First-principles data

| formula | space group | functional | vibrational free energy F_vib at T = 50 K [meV atom⁻¹] | vibrational free energy F_vib at T = 100 K [meV atom⁻¹] | vibrational free energy F_vib at T = 200 K [meV atom⁻¹] | vibrational free energy F_vib at T = 298 K [meV atom⁻¹] | vibrational free energy F_vib at T = 600 K [meV atom⁻¹] | vibrational free energy F_vib at T = 1000 K [meV atom⁻¹] |
|---|---|---|---|---|---|---|---|---|
| Mg1 O2 Zn1 | P3m1 | DFT (r2SCAN) | 67 | 66 | 58 | 42 | -41 | -206 |